Calculated properties

When Se4Br2 (No. 5) is calculated with r²SCAN+rVV10, the density ρ is 4.54 g/cm3 and the E_coh is 2.34 eV per atom.
When Sn2TiTe6 (No. 12) is calculated with rev-vdW-DF2, the density ρ is 6.402 g/cm3, the average nearest-neighbor distance is 2.870 Å, the unit-cell edge length a is 14.56 Å, the length of lattice vector b is 3.995 Å, the unit-cell parameter c is 9.439 Å and the cell angle beta (conventional cell) is 96.81 °.
When Co4Ga3Ge (Im-3m) is calculated with r2SCAN meta-GGA, the density ρ is 9.17 g/cm3, the energy relative to competing phases is 45 meV atom⁻¹, the E_coh is 4.04 eV per atom and the electronic density of states at the Fermi level N(EF) is 0.25 per eV per atom.
We ran DFT-LDA on pyrite-type CdS2 (No. 205) and found that its density ρ is 4.89 g/cm3 and its energy relative to competing phases is 31 meV atom⁻¹.
When Co2Si (dicobalt silicide) (No. 57) is calculated with r2SCAN meta-GGA, the density ρ is 7.42 g/cm3. As measured, Co2Si (α (orthorhombic), Pnma) has a density of 7.42 g/cm³.
When Sc3Te2Se2 (No. 12) is calculated with r2SCAN meta-GGA, the density ρ is 4.98 g/cm3, the energy relative to competing phases is 24 meV atom⁻¹ and the electronic density of states at the Fermi level N(EF) is 0.42 per eV per atom.
We ran r²SCAN+rVV10 on melt-quenched amorphous 76.5ZnO-23.5Ga2O3 (mol%) (remark: a learned potential made the glass) and found that its density ρ is 5.366 g/cm3, its tensile modulus is 94.126 GPa, its mean cation coordination number is 4.254, its average bond length is 1.943 Å and its E_form is -1.737 eV per atom.
We ran r2SCAN meta-GGA on Co4Zn3 (I4/mmm) and found that its density ρ is 8.62 g/cm3, its energy relative to competing phases is 58 meV atom⁻¹, its E_coh is 3.32 eV per atom and its electronic density of states at the Fermi level N(EF) is 0.50 per eV per atom.
When Ba2Cu2Al (No. 166) is calculated with r²SCAN+rVV10 (remark: elastically unstable), the density ρ is 4.67 g/cm3.
When LiBaN (No. 62) is calculated with r2SCAN meta-GGA, the density ρ is 4.72 g/cm3, the energy relative to competing phases is 34 meV atom⁻¹ and the E_coh is 3.32 eV per atom.
We ran r2SCAN meta-GGA on Fe5RuBe4Si6 (I4/mmm) and found that its density ρ is 6.06 g/cm3, its energy relative to competing phases is 68 meV atom⁻¹, its E_coh is 4.83 eV per atom and its electronic density of states at the Fermi level N(EF) is 0.05 per eV per atom.
We ran r2SCAN meta-GGA on In2GeS (No. 122) and found that its density ρ is 4.99 g/cm3 and its E_coh is 3.25 eV per atom.
We ran r2SCAN meta-GGA on MoCo (No. 166) (remark: not the ground state) and found that its density ρ is 9.473 g/cm3, its average nearest-neighbor distance is 2.664 Å, its unit-cell edge length a is 2.664 Å, its unit-cell parameter c is 13.25 Å and its ⟨d⟩ from the Co site to its 12 NNs is 2.678 Å.
When Si(PO4)(OH) (No. 15) is calculated with r2SCAN meta-GGA, the density ρ is 3.30 g/cm3.
When Cd5Al2Te8 (I-4m2) is calculated with r²SCAN+rVV10, the density ρ is 5.44 g/cm3, the energy relative to competing phases is 15 meV atom⁻¹ and the E_coh is 2.80 eV per atom.
When alpha-AlF3 (R-3c) is calculated with r2SCAN meta-GGA, the density ρ is 3.25 g/cm3, the energy relative to competing phases is -3852 meV atom⁻¹ and the E_coh is 5.42 eV per atom. As measured, it has a density of 3.1 g/cm³ (trigonal) and a cohesive energy of 2067.5 kJ/mol (298 K, standard enthalpy of atomisation).
We ran r²SCAN+rVV10 on melt-quenched amorphous 64.1HfO2-25.4ZrO2-10.5La2O3 (mol%) (remark: a learned potential made the glass) and found that its density ρ is 7.752 g/cm3, its tensile modulus is 123 GPa, its mean cation coordination number is 6.42, its average bond length is 2.191 Å and its E_form is -3.73 eV per atom.
When CsTlNi2Cr3O12 (No. 198) is calculated with r²SCAN+U, the density ρ is 4.81 g/cm3 and the energy relative to competing phases is -9 meV atom⁻¹.
We ran r²SCAN+rVV10 on melt-quenched amorphous 56TiO2-44ZrO2 (mol%) (remark: a learned potential made the glass) and found that its density ρ is 4.77 g/cm3.
When melt-quenched amorphous As26Ge21Te43Se10 is calculated with r²SCAN+rVV10 (remark: a learned potential made the glass), the density ρ is 5.170 g/cm3, the tensile modulus is 21.695 GPa, the mean coordination is 2.700, the average bond length is 2.580 Å and the E_form is 0.041 eV per atom.
We ran r2SCAN meta-GGA on PaPd6Pb (No. 123) and found that its density ρ is 12.94 g/cm3, its energy relative to competing phases is -4 meV atom⁻¹, its E_coh is 4.80 eV per atom and its electronic density of states at the Fermi level N(EF) is 0.62 per eV per atom.
We ran r²SCAN+rVV10 on melt-quenched amorphous 49.3La2O3-32.8HfO2-17.9TiO2 (mol%) (remark: a learned potential made the glass) and found that its density ρ is 6.664 g/cm3, its tensile modulus is 92.129 GPa, its mean cation coordination number is 6.505, its average bond length is 2.349 Å and its E_form is -3.708 eV per atom.
When Nb2IrAl3 (No. 194) is calculated with r2SCAN meta-GGA, the density ρ is 8.22 g/cm3, the energy relative to competing phases is -38 meV atom⁻¹, the E_coh is 5.83 eV per atom and the electronic density of states at the Fermi level N(EF) is 0.52 per eV per atom.
We ran r²SCAN+rVV10 on Co3In3P4 (Pm) and found that its density ρ is 6.61 g/cm3, its energy relative to competing phases is 57 meV atom⁻¹, its E_coh is 4.04 eV per atom and its electronic density of states at the Fermi level N(EF) is 0.35 per eV per atom.